Calculations on Ac2NTeI in C2/m with DFT (PBEsol) yield a unit cell volume (20 atoms) of 663.2 Å³ and a volume per atom of 33.16 Å³.